Simulation summary

crystal; symmetry; system; method; remark; result
indium tin zinc silicon oxide glass (In0.64Sn0.18Zn0.13Si0.05O1.55); -; -; r2SCAN+rVV10; "a learned potential made the glass; this method failed its lab check; its conductivities tend to be low"; "Allen–Feldman thermal conductivity κAF at T = 100 K 0.432 W m-1 K-1; Allen–Feldman thermal conductivity κAF at T = 150 K 0.569 W m-1 K-1; Allen–Feldman thermal conductivity κAF at T = 200 K 0.662 W m-1 K-1; Allen–Feldman thermal conductivity κAF at T = 250 K 0.726 W m-1 K-1; Allen–Feldman thermal conductivity κAF at T = 400 K 0.822 W m-1 K-1; Allen–Feldman thermal conductivity κAF at T = 500 K 0.851 W m-1 K-1"
Rh13Pt3; Amm2; -; r2SCAN; -; bulk elastic modulus 281 GPa
β-N4Si3; P63/m; oxygen–phosphorus complex (O_N–P_Si); HSE06; -; "μ_spin(q = +2) 0 Bohr magnetons; μ_spin(q = 0) 0 Bohr magnetons; μ_spin(q = -2) 0 Bohr magnetons"
AuSe2O5; C2/c; -; r2SCAN+rVV10 shifted to the HSE06 gap; -; "threshold energy for direct absorption of 10 per micrometer 2.04 eV; theoretical maximum power conversion efficiency of a 0.5 μm thick solar cell from direct absorption 17.5 %"
ordered Cd0.25Zn0.75O; P3m1; -; HSE06 with spin–orbit coupling; -; "undoped electrical conductivity over relaxation time along the a axis at 900 K 0.00023 ×10¹⁸ per Ω m s; conductivity-to-relaxation-time ratio (undoped, c direction, 900 K) 0.00022 ×10¹⁸ per Ω m s"
Ta3S4 (tantalum sulfide); C2/m; -; r2SCAN; -; magnetization M 0.0 Bohr magnetons per atom
Au2InAsSe4; P1; -; r2SCAN+rVV10; -; "single-crystal elastic constant C45 1.7 GPa; single-crystal elastic constant C46 3.6 GPa; single-crystal elastic constant C56 -1.0 GPa"
CsScO2 (cesium scandium oxide); I-42d; -; r2SCAN; -; "number of 5p electrons per cesium atom in filled states 5.9; occupied Cs 5p band center relative to the valence band maximum -7.35 eV; number of 3d electrons per scandium atom in filled states 1.3; occupied Sc 3d band center relative to the valence band maximum -1.48 eV; number of 2p electrons per oxygen atom in filled states 5.1; occupied O 2p band center relative to the valence band maximum -1.14 eV"
Al3Ga2N4P2Sc; Cm; +2% (001) biaxial strain; MACE-MPA-0 (machine-learned potential); -; mean atomic volume 15 Å3/atom
BiCuOTe; P4/nmm; -; r2SCAN; -; "Poisson's ratio (μ) 0.37; ρ 8.84 g/cc; K 74.7 GPa"
F6NO2P; Cmmm; -; r2SCAN+rVV10 shifted to the HSE06 gap; -; "refractive index in the long-wavelength limit 1.48; high-frequency relative permittivity 2.18; refractive index at a wavelength of 589 nm 1.48; birefringence in the long-wavelength limit 0.283; birefringence Δn at 589 nm 0.297; Abbe number (νd) 69"
Ta2Nb4C3As3; C2/c; -; r2SCAN; -; "avg. Bader vol. (Ta) 12.5 Å^3; avg. Bader vol. (Nb) 12.5 Å^3; avg. Bader vol. (C) 11.9 Å^3; avg. Bader vol. (As) 20.4 Å^3"
intermetallic Mg4La2AuAg; Amm2; +2.4% (010) biaxial strain; PBEsol; -; "electronic density of states near the Fermi level (within about 0.4 eV) 0.682 states/eV per atom; E_strained − E_unstrained 4.202 meV/atom; mean biaxial stress (tension positive) 1.147 GPa"
Rb3TiF7 (rubidium titanium fluoride); P4/mbm; -; r2SCAN shifted to the HSE06 gap; -; "refractive index in the long-wavelength limit 1.49; high-frequency relative permittivity 2.23; refractive index at a wavelength of 589 nm 1.50; birefringence in the long-wavelength limit 0.008; birefringence Δn at 589 nm 0.008; Abbe number (νd) 64"
Al2SSe2; Cc; ε_[001] = -1%, uniaxial; r2SCAN; -; electron effective mass m* 0.27 m0
Hf28Si8.4O45.2N18.4 glass; -; -; r2SCAN+rVV10; a learned potential made the glass; "mean Born effective charge (BEC) on hafnium atoms 4.85 e; mean Born effective charge (BEC) on nitrogen atoms -2.92 e; mean Born effective charge (BEC) on oxygen atoms -2.47 e; mean Born effective charge (BEC) on silicon atoms 3.50 e"
La3SnO (lanthanum tin oxide); Pm-3m; -; r2SCAN+rVV10; -; magnetization M 0.0 Bohr magnetons per atom
intermetallic NbRhSn; F-43m; -; r2SCAN; -; "rms atomic displacement of niobium per Cartesian direction at 298 K 0.061 angstrom; rms atomic displacement of rhodium per Cartesian direction at 298 K 0.063 angstrom; rms atomic displacement of tin per Cartesian direction at 298 K 0.066 angstrom"
arsenopyrite-type RuSbTe; P21/c; holes; HSE06 with spin–orbit coupling; -; "(S²σ/τ)_max at T = 300 K 11 ×10¹⁰ W/(m K² s); (S²σ/τ)_max at T = 600 K 32 ×10¹⁰ W/(m K² s); (S²σ/τ)_max at T = 900 K 49 ×10¹⁰ W/(m K² s)"
MgIn4SnSe8; R3m; -; r2SCAN+rVV10; -; "reflectance (λ = 450 nm) 31 %; reflectance (λ = 550 nm) 28 %; reflectance (λ = 633 nm) 24 %; reflectance (λ = 650 nm) 25 %"
hexagonal antiperovskite Ba3SbN; P63/mmc; interstitial Sb; r2SCAN+rVV10 with HSE06 band edges; -; "E_CBM - E(2+/+) 1.43 eV; E(+/-) - E_VBM 0.38 eV; E_CBM - E(+/-) 1.05 eV"
FO3PRb2; Pnma; -; r2SCAN; -; "mean on-site interatomic force constant (IFC) for Rb 38 N/m; mean on-site interatomic force constant (IFC) for P 1040 N/m; mean on-site interatomic force constant (IFC) for O 337 N/m; mean on-site interatomic force constant (IFC) for F 158 N/m"
Pt2Co4NiIr3Al10; Cm; -; PBEsol+DMFT; -; "largest local d moment surviving at long times in the paramagnet 0.569 Bohr magnetons; maximum instantaneous local moment of a d shell 1.402 Bohr magnetons; mass enhancement m*/m 1.612"
C6H16Cu2F4N2O6P2; P21/c; -; r2SCAN+rVV10; -; "electron effective mass along [010] 10 m0; electron effective mass along c 25 m0"